First-principles data

PbLa2CaO6 (space group No. 148), keeping the CaLa2GeO6 lattice by HSE06+BSE (remark: doubtful) → binding energy of the lowest direct exciton 0.611 eV, refractive index at 589 nm with excitons 2.174
Ba2AlTaO6 (barium aluminum tantalate) (space group No. 225) by G0W0+BSE → binding energy of the lowest direct exciton 0.964 eV, refractive index at 589 nm with excitons 2.104
indium orthovanadate-V, ε_biax = +1.5% in the (100) plane by HSE06+BSE → binding energy of the lowest direct exciton 0.394 eV, energy of the lowest bright exciton 2.542 eV
Nb2AlLuO8 (space group No. 8) by HSE06+BSE (remark: doubtful) → binding energy of the lowest direct exciton 0.733 eV, energy of the lowest bright exciton 4.404 eV, refractive index at 589 nm with excitons 2.110
Hf3SiO8 (space group No. 215) by HSE06+BSE → binding energy of the lowest direct exciton 0.865 eV, energy of the lowest bright exciton 5.167 eV, refractive index at 589 nm with excitons 2.127
Cs2RbWO3F3 (space group R3) by HSE06+BSE → binding energy of the lowest direct exciton 3.041 eV, energy of the lowest bright exciton 4.471 eV, refractive index at 589 nm with excitons 1.729
AgCa2LiBr6 (space group No. 146) by HSE06+BSE → binding energy of the lowest direct exciton 0.826 eV, energy of the lowest bright exciton 3.815 eV, refractive index at 589 nm with excitons 2.017
cubic strontium difluoride (space group No. 225), shear strain of +4.5% between the [001] and [110] directions by HSE06+BSE → binding energy of the lowest direct exciton 1.282 eV, energy of the lowest bright exciton 7.811 eV, refractive index at 589 nm with excitons 1.563 [measured: unstrained SrF2 (Fm-3m): refractive index = 1.459 (at 300 nm)]
BaAgPS4 (space group I-4) by HSE06+BSE → binding energy of the lowest direct exciton 0.713 eV, energy of the lowest bright exciton 3.017 eV, reflectance at 589 nm 15.84 %, refractive index at 589 nm 2.322
C3H6MoN2O6 (space group No. 11) by G0W0+BSE → binding energy of the lowest direct exciton 2.681 eV, refractive index at 589 nm with excitons 1.732
MgI2 (magnesium diiodide) (space group No. 166) by HSE06+BSE → binding energy of the lowest direct exciton 0.400 eV, refractive index at 589 nm with excitons 2.317
InCs2H5 (space group No. 123), uniaxial [110] strain of +2% by HSE06+BSE → binding energy of the lowest direct exciton 0.596 eV
C6H10O6 (space group No. 5), P = 2 GPa by G0W0+BSE → binding energy of the lowest direct exciton 2.506 eV, energy of the lowest bright exciton 7.237 eV, refractive index at 589 nm with excitons 1.563
C2Br4S2 (space group No. 14) by G0W0+BSE → binding energy of the lowest direct exciton 1.250 eV, refractive index at 589 nm with excitons 2.132
BN (boron nitride) (space group No. 187), P = 4.5 GPa by HSE06+BSE → binding energy of the lowest direct exciton 0.465 eV, refractive index at 589 nm with excitons 2.238 [measured: BN (hBN, P63/mmc) at ambient pressure: exciton binding energy = 149 meV (single crystal, optical absorption and cathodoluminescence); BN (phase not stated) at ambient pressure: refractive index = 2.1 (long-wavelength electronic limit)]
Ba2HfZrF12 (space group C222) by G0W0+BSE → binding energy of the lowest direct exciton 2.468 eV, energy of the lowest bright exciton 8.594 eV, refractive index at 589 nm with excitons 1.558